Calculated properties

According to r2SCAN+rVV10, MgTe in Cmcm has a theoretical VBM–CBM gap of 2.91 eV. In the lab, MgTe (zincblende, F-43m) shows a band gap of 3.4 eV (direct, low temperature).
At the DFT (r2SCAN) level, Sc3Fe4P4 in Immm shows an incompressibility of 109 GPa.
At the r2SCAN+U level, monoclinic ZnCo2MnO4 in Pm shows a spin-spiral rotation angle per unit length of 271 ° per nm, a modulation period of the spiral spin structure of 13 Å and an angle away from parallel or antiparallel alignment for the spiral's nearest rotating spins of 89 °.
According to DFT (r2SCAN), NbNi2Rh in Pmmn has an average volume per atom of 12.9 Å3/atom.
According to DFT (r2SCAN), SrRu2GeN in Cmcm has an unscreened free-carrier plasma energy ħω_p of 3.47 eV, a minimum unscreened ħω_p over polarizations of 3.37 eV, a position of the lowest plasmon resonance of 15.45 eV, a solar absorptivity of the opaque material of 45 %, a T_vis of a 10 nm film of 21 % and a spectral extent of optical hyperbolicity of 0.00 eV.
At the DFT (r2SCAN) level, MgPd5Au2 in I4/mmm shows a density of states at the Fermi level of 0.55 per eV per atom.
According to r2SCAN+rVV10, a neutral iodine interstitial in rhombohedral CsCaI3 in R-3c (30-atom cell) has a total spin moment per cell of 1 μ_B.
According to DFT (r2SCAN), MnNi3Ge2 in P21/m has a mass density of 8.29 g/cc, a decomposition energy ΔE_d (compound minus competing phases) of 28 meV atom⁻¹, a cohesive energy E_c of 4.43 eV per atom and a density of states at the Fermi level of 0.51 per eV per atom.
According to r2SCAN+U, monoclinic Ba4Mn3CmO12 in C2/m has a mean Bader effective charge Q_B of Ba of 1.61 e, a mean Bader effective charge Q_B of Mn of 1.95 e, an average Bader charge of Cm of 2.27 e and a mean Bader effective charge Q_B of O of -1.22 e.
At the r2SCAN+rVV10 level, cubic Cs2AgPmCl6 in Fm-3m shows an electron density-of-states effective mass of 7.7 m0, a conduction band effective density of states N_c at 300 K of 5.3e+20 per cm³, an energy separation to the next conduction band of 0.00 eV, a hole mass of 1.0 m0, a valence-band density-of-states effective mass of 8.5 m0 and an effective valence band density of states (300 K) of 6.2e+20 per cm³.
According to r2SCAN+SOC, K2NaHTe in P4/mmm has a VB spin splitting of 0.00 meV, a VB spin-splitting coefficient α of 0.00 eV Å, a conduction-band spin splitting Δ_c of 0.00 meV and a conduction-band spin-splitting coefficient α of 0.00 eV Å.
According to r2SCAN with HSE06 band edges, interstitial N in Zr3O3N2 in Cm (remark: further charges may be stable) has a number of unpaired electrons (q = +3) of 0.00, a number of unpaired electrons (q = +1) of 2, a number of unpaired electrons (q = 0) of 1, a number of unpaired electrons (q = -1) of 0.00 and a number of unpaired electrons (q = -3) of 0.00.
At the DFT (r2SCAN) level, LaWO4 in Cmmm shows a frequency of the lowest Γ-point optical mode (negative values denote imaginary frequencies) of -84.33 cm-1.
At the r2SCAN+U level, monoclinic Ba15Cu8SnO24 in C2 shows an average volume per atom of 17.0 Å3/atom.
At the DFT (r2SCAN) level, orthorhombic Ce2RhGe3 in Pmm2 shows a formation energy of -0.86 eV per atom.
According to r2SCAN+U, triclinic FeTe6O13 in P-1 has a shortest Te–O distance of 1.86 Å and a shortest Fe–O distance of 2.09 Å.
At the hybrid DFT (HSE06) level, cubic Zr4Ru7As6 in Im-3m shows a theoretical VBM–CBM gap of 0.00 eV.
According to r2SCAN+U+rVV10, tetragonal Tl3Mn2Cl7 in I4/mmm has a number of electrons in occupied 6s states per Tl atom of 2.0, a thallium 6s band centre (filled states only, valence band top at zero) of -3.21 eV, a number of electrons in occupied 6p states per Tl atom of 0.7, a number of electrons in occupied 3d states per Mn atom of 5.2, a manganese 3d band centre (filled states only, valence band top at zero) of -2.60 eV and a number of electrons in occupied 3p states per Cl atom of 5.6.
At the linear response in PBEsol level, hexagonal ScRu2 in P6_3/mmc shows a λ of 0.80.
According to EAM (force field), TiCu2Al4 in R3m (remark: without LO-TO splitting) has a highest Γ-point phonon frequency of 289 cm-1.
According to DFT (r2SCAN), CaNiSi in P213 has a mean Ca Bader volume of 14.3 Å3, a mean Ni Bader volume of 20.9 Å3 and a mean Si Bader volume of 21.6 Å3.
At the r2SCAN with HSE06 band edges level, a missing sulfur atom in monoclinic TbHo3S6 in P2_1/m (site 2e at 0.11 0.25 0.96) (remark: further charges may be stable; 4f levels left out) shows a (+2/+1) level relative to the valence band maximum of 1.75 eV, a (+2/+1) level's depth below the conduction band minimum of 0.15 eV, a (+1/0) level relative to the valence band maximum of 1.86 eV and a (+1/0) level's depth below the conduction band minimum of 0.04 eV.
According to r2SCAN+rVV10 shifted to the HSE06 gap, monoclinic Cs2SiS3 in C2/m has a long-wavelength limit of the optical refractive index n_∞ of 1.91, an ε_∞ of 3.65, a 589 nm refractive index of 1.96, a double refraction at long wavelengths of 0.089, a double refraction for 589 nm light of 0.104 and an Abbe number V_d of 25.
At the r2SCAN+rVV10 level, tetragonal Ca2Zr2BiSb in P4mm shows a mean Ca Bader volume of 15.1 Å3, a mean Zr Bader volume of 22.1 Å3, a mean Bi Bader volume of 44.3 Å3 and a mean Sb Bader volume of 43.2 Å3.
At the r2SCAN with HSE06 band edges level, a sulfur-on-oxygen antisite defect in hexagonal Sc2O2S in P6_3/mmc (in the growth that favours it most) shows an E_form at the VBM (q = +2) of 2.59 eV, an E_form at the VBM (q = +1) of 2.20 eV and an E_form at the VBM (q = 0) of 2.31 eV.
According to DFT-LDA, Si4CSn3 in R3m (at 3 GPa) has a mean density of states in a window of roughly ±0.2 eV centred on E_F of 0.178 states/eV per atom.
According to DFT (r2SCAN), orthorhombic BaSi2O5 has an energy above hull (E_hull) of 94 meV atom⁻¹, a cohesive energy E_c of 6.28 eV per atom and a mass density of 3.59 g/cc. When it is measured, the density is 3.73 g/cm³.
At the r2SCAN shifted to the HSE06 gap level, monoclinic CdRuO4 in P2/c shows a long-wavelength limit of the optical refractive index n_∞ of 3.36, an ε_∞ of 11.3, a 589 nm refractive index of 3.34, a double refraction at long wavelengths of 0.425, a double refraction for 589 nm light of 1.657 and a direct absorption edge (α = 1 μm⁻¹) of 1.33 eV.
According to r2SCAN+U, Cs2USeBr5 in I4mm has an average volume per atom of 38.3 Å3/atom.
At the r2SCAN+U+rVV10 shifted to the HSE06 gap level, TlCdFe2Cl8 in P1 shows a theoretical excess of the optical onset over the energy gap of 1.17 eV, a direct absorption edge (α = 10 μm⁻¹) of 3.68 eV, an α_direct at λ = 589 nm of 0.00 per μm and an ideal solar cell efficiency η (thickness L = 0.5 μm, direct absorption) of 4.5 %.
According to hybrid DFT (HSE06), tetragonal CaLa2Ta2N6 in I4/mmm has a theoretical lowest direct bandgap of 1.00 eV.
According to DFT (r2SCAN), Ag3P11 in Cm (at 300 K) has a median heat-carrier MFP of 97 nm, a median velocity of the phonons responsible for heat conduction of 2.6 km s⁻¹ and a median phonon lifetime (heat-carrying modes) of 33 ps.